PbZn6Te7 in R3m by PBEsol => unit cell volume (hexagonal axes, Z = 3) 1258 Å³
orthorhombic SnBi2Se2Te2 in Imm2 by PET-MAD-S 1.6 (machine-learned potential) => unit cell volume (14 atoms) 460.8 Å³
monoclinic AgAuCu3Al5 in Cm by PBE => unit cell volume 312.4 Å³, number of formula units Z 2
rhombohedral ScAlN2 in R3m by PBEsol => unit cell volume (hexagonal axes, 12 atoms) 147.9 Å³
hexagonal Cu12Al3Sn in P-6m2 by PET-OMat-S (machine-learned potential) => unit cell volume 206.6 Å³, number of formula units Z 1, volume per atom 12.91 Å³
monoclinic ZnSc2GeO6 in P2_1/m by r²SCAN+U => unit cell volume 209.0 Å³, number of atoms in the cell 20
orthorhombic NaCo2CrF8 in Cmmm by r²SCAN+U => unit cell volume (Z = 2) 286.1 Å³
orthorhombic CaMgHfGe2 in Cmmm by PBE => unit cell volume 420.4 Å³, number of formula units Z 4